[r²SCAN] TaVW6 (No. 65): E_hull = 22 meV/atom, cohesive energy E_c = 7.63 eV/atom, density of states at the Fermi level = 0.35 per eV per atom, band value of the electronic specific heat coefficient = 6.48 mJ/(mol K²), D_calc = 17.56 g/cm^3, formation energy with SOC = -0.067 eV/atom
[r²SCAN] HfFe (No. 221): E_hull = 61 meV/atom, cohesive energy E_c = 5.64 eV/atom, density of states at the Fermi level = 0.34 per eV per atom, band value of the electronic specific heat coefficient = 1.60 mJ/(mol K²), D_calc = 12.66 g/cm^3, formation energy with SOC = -0.144 eV/atom
[r²SCAN+rVV10] TiSiTe (P4/nmm): E_hull = 7 meV/atom, cohesive energy E_c = 4.77 eV/atom, density of states at the Fermi level = 0.32 per eV per atom, band value of the electronic specific heat coefficient = 2.22 mJ/(mol K²), D_calc = 5.60 g/cm^3, formation energy with SOC = -0.693 eV/atom
[r²SCAN+rVV10] CeEuP2 (No. 166): E_hull = 0.0 meV/atom, cohesive energy E_c = 5.05 eV/atom, density of states at the Fermi level = 1.73 per eV per atom, band value of the electronic specific heat coefficient = 16.32 mJ/(mol K²), D_calc = 5.87 g/cm^3
[r²SCAN] Pt2AuSi4 (No. 166): E_hull = 51 meV/atom, cohesive energy E_c = 5.13 eV/atom, density of states at the Fermi level = 0.23 per eV per atom, band value of the electronic specific heat coefficient = 3.85 mJ/(mol K²), D_calc = 9.99 g/cm^3, formation energy with SOC = -0.351 eV/atom
[r²SCAN] Rh2PdCu9 (P4/mmm): E_hull = 32 meV/atom, cohesive energy E_c = 4.17 eV/atom, density of states at the Fermi level = 0.73 per eV per atom, band value of the electronic specific heat coefficient = 20.5 mJ/(mol K²), D_calc = 10.01 g/cm^3
[r²SCAN] Ca2Ag4ZnAl3 (No. 115): E_hull = 73 meV/atom, cohesive energy E_c = 3.01 eV/atom, density of states at the Fermi level = 0.52 per eV per atom, band value of the electronic specific heat coefficient = 12.2 mJ/(mol K²), D_calc = 5.29 g/cm^3
[r²SCAN] Ca2Pt4Ge3Sb (No. 115): E_hull = 60 meV/atom, cohesive energy E_c = 4.90 eV/atom, density of states at the Fermi level = 0.39 per eV per atom, band value of the electronic specific heat coefficient = 9.2 mJ/(mol K²), D_calc = 10.08 g/cm^3, formation energy with SOC = -0.770 eV/atom
[r²SCAN] MgNiRuSn (No. 216): E_hull = 44 meV/atom, cohesive energy E_c = 4.17 eV/atom, density of states at the Fermi level = 0.47 per eV per atom, band value of the electronic specific heat coefficient = 4.40 mJ/(mol K²), D_calc = 8.43 g/cm^3, formation energy with SOC = -0.185 eV/atom
[r²SCAN] HfNiIr (No. 194): E_hull = 2 meV/atom, cohesive energy E_c = 6.81 eV/atom, density of states at the Fermi level = 0.54 per eV per atom, band value of the electronic specific heat coefficient = 3.78 mJ/(mol K²), D_calc = 16.17 g/cm^3, formation energy with SOC = -0.767 eV/atom
[r²SCAN] Y6In2ON (Fm-3m): E_hull = 0.0 meV/atom, cohesive energy E_c = 5.10 eV/atom, density of states at the Fermi level = 0.46 per eV per atom, band value of the electronic specific heat coefficient = 10.9 mJ/(mol K²), D_calc = 5.99 g/cm^3
[r²SCAN] Rh3Ir2Pt4 (No. 12): E_hull = 38 meV/atom, cohesive energy E_c = 5.92 eV/atom, density of states at the Fermi level = 1.46 per eV per atom, band value of the electronic specific heat coefficient = 30.87 mJ/(mol K²), D_calc = 18.72 g/cm^3, formation energy with SOC = -0.004 eV/atom
[r²SCAN] Ca2MgIn (P4/mmm): E_hull = 14 meV/atom, cohesive energy E_c = 2.43 eV/atom, density of states at the Fermi level = 0.46 per eV per atom, band value of the electronic specific heat coefficient = 4.32 mJ/(mol K²), D_calc = 3.13 g/cm^3
[r²SCAN] YCu5Au7 (No. 44): E_hull = 6 meV/atom, cohesive energy E_c = 3.92 eV/atom, density of states at the Fermi level = 0.30 per eV per atom, band value of the electronic specific heat coefficient = 9.4 mJ/(mol K²), D_calc = 14.14 g/cm^3, formation energy with SOC = -0.272 eV/atom
[r²SCAN] MgRhSi (No. 62): E_hull = 0.0 meV/atom, cohesive energy E_c = 4.69 eV/atom, density of states at the Fermi level = 0.37 per eV per atom, band value of the electronic specific heat coefficient = 2.58 mJ/(mol K²), D_calc = 5.62 g/cm^3
[r²SCAN] Sr2Cu3Ga2 (No. 12): E_hull = 94 meV/atom, cohesive energy E_c = 3.21 eV/atom, density of states at the Fermi level = 0.50 per eV per atom, band value of the electronic specific heat coefficient = 8.19 mJ/(mol K²), D_calc = 5.71 g/cm^3
[r²SCAN] Pd6AuH3 (No. 1): E_hull = 0.0 meV/atom, cohesive energy E_c = 3.60 eV/atom, density of states at the Fermi level = 0.28 per eV per atom, band value of the electronic specific heat coefficient = 6.6 mJ/(mol K²), D_calc = 11.82 g/cm^3, formation energy with SOC = -0.096 eV/atom
[r²SCAN] La2Ru3Al (P63/mmc): E_hull = 93 meV/atom, cohesive energy E_c = 5.36 eV/atom, density of states at the Fermi level = 0.73 per eV per atom, band value of the electronic specific heat coefficient = 10.26 mJ/(mol K²), D_calc = 8.73 g/cm^3
[r²SCAN] BaCaPd (No. 11): E_hull = 68 meV/atom, cohesive energy E_c = 3.17 eV/atom, density of states at the Fermi level = 0.44 per eV per atom, band value of the electronic specific heat coefficient = 3.12 mJ/(mol K²), D_calc = 4.57 g/cm^3
[r²SCAN] MgRhIrSn (No. 216): E_hull = 1 meV/atom, cohesive energy E_c = 4.91 eV/atom, density of states at the Fermi level = 0.44 per eV per atom, band value of the electronic specific heat coefficient = 4.12 mJ/(mol K²), D_calc = 11.65 g/cm^3, formation energy with SOC = -0.507 eV/atom
[r²SCAN] Pt9In2Al (No. 123): E_hull = 7 meV/atom, cohesive energy E_c = 5.49 eV/atom, density of states at the Fermi level = 0.71 per eV per atom, band value of the electronic specific heat coefficient = 19.9 mJ/(mol K²), D_calc = 17.75 g/cm^3, formation energy with SOC = -0.495 eV/atom
[r²SCAN] Sr2Ga5Sn (Cmcm): E_hull = 62 meV/atom, cohesive energy E_c = 3.11 eV/atom, density of states at the Fermi level = 0.30 per eV per atom, band value of the electronic specific heat coefficient = 5.60 mJ/(mol K²), D_calc = 5.57 g/cm^3, formation energy with SOC = -0.476 eV/atom
[r²SCAN] ordered MgIn0.5Al0.5 (No. 139): E_hull = 52 meV/atom, cohesive energy E_c = 2.40 eV/atom, density of states at the Fermi level = 0.36 per eV per atom, band value of the electronic specific heat coefficient = 1.70 mJ/(mol K²), D_calc = 3.82 g/cm^3
[r²SCAN+rVV10] Sr2NiPt (No. 160): E_hull = 56 meV/atom, cohesive energy E_c = 4.18 eV/atom, density of states at the Fermi level = 0.37 per eV per atom, band value of the electronic specific heat coefficient = 3.44 mJ/(mol K²), D_calc = 5.87 g/cm^3, formation energy with SOC = -0.435 eV/atom
[r²SCAN] PdPt4Sb (No. 2): E_hull = 93 meV/atom, cohesive energy E_c = 5.01 eV/atom, density of states at the Fermi level = 0.72 per eV per atom, band value of the electronic specific heat coefficient = 10.14 mJ/(mol K²), D_calc = 17.21 g/cm^3, formation energy with SOC = -0.093 eV/atom
[r²SCAN] Gd2ThP3 (No. 71): E_hull = 0.0 meV/atom, cohesive energy E_c = 5.82 eV/atom, density of states at the Fermi level = 0.28 per eV per atom, band value of the electronic specific heat coefficient = 3.90 mJ/(mol K²), D_calc = 7.30 g/cm^3, formation energy with SOC = -1.797 eV/atom
[r²SCAN] Mg2Hg (No. 62): E_hull = 0.0 meV/atom, cohesive energy E_c = 1.52 eV/atom, density of states at the Fermi level = 0.34 per eV per atom, band value of the electronic specific heat coefficient = 2.40 mJ/(mol K²), D_calc = 6.60 g/cm^3, formation energy with SOC = -0.274 eV/atom; vs measured: Mg2Hg (phase not stated): formation enthalpy -79.9 kJ/mol (298 K, Knudsen effusion mass spectrometry)
[r²SCAN] Y2Ru5AlSi2 (No. 127): E_hull = 29 meV/atom, cohesive energy E_c = 5.96 eV/atom, density of states at the Fermi level = 0.57 per eV per atom, band value of the electronic specific heat coefficient = 13.4 mJ/(mol K²), D_calc = 8.07 g/cm^3
[r²SCAN] La2MnNiGe4 (No. 38): E_hull = 50 meV/atom, cohesive energy E_c = 4.61 eV/atom, density of states at the Fermi level = 0.48 per eV per atom, band value of the electronic specific heat coefficient = 9.12 mJ/(mol K²), D_calc = 6.96 g/cm^3
[r²SCAN] MgMn6P4 (No. 187): E_hull = 25 meV/atom, cohesive energy E_c = 3.72 eV/atom, density of states at the Fermi level = 0.41 per eV per atom, band value of the electronic specific heat coefficient = 10.6 mJ/(mol K²), D_calc = 5.62 g/cm^3
[r²SCAN] La2RhZn4Ga3 (No. 115): E_hull = 78 meV/atom, cohesive energy E_c = 3.32 eV/atom, density of states at the Fermi level = 0.39 per eV per atom, band value of the electronic specific heat coefficient = 9.3 mJ/(mol K²), D_calc = 7.35 g/cm^3
[r²SCAN+rVV10] Cs2Pa2USe6 (No. 12): E_hull = 28 meV/atom, cohesive energy E_c = 5.01 eV/atom, density of states at the Fermi level = 0.27 per eV per atom, band value of the electronic specific heat coefficient = 6.9 mJ/(mol K²), D_calc = 6.05 g/cm^3, formation energy with SOC = -1.594 eV/atom